Simulation summary

According to r2SCAN+U, BaSr2FeO5 (Immm) has an incompressibility of 108 GPa.

According to DFT-r2SCAN, cubic Sc3YS6 (No. 206) has an incompressibility of 75 GPa.

At the DFT-r2SCAN level, SrGe2 (P-3m1) shows an incompressibility of 52 GPa.

According to r2SCAN+U+rVV10, triclinic MnSO4·5H2O (No. 2) has an incompressibility of 38 GPa.

According to DFT-r2SCAN, orthorhombic IrTbGe2 (No. 71) has an incompressibility of 135 GPa.

At the DFT-r2SCAN level, Li2PdPt (P-6m2) shows an incompressibility of 106 GPa.

According to r2SCAN+rVV10, Li4CdIn3 (P-4m2) has an incompressibility of 42 GPa.

At the DFT-r2SCAN level, tetragonal TaNaN2 (No. 122) shows an incompressibility of 72 GPa.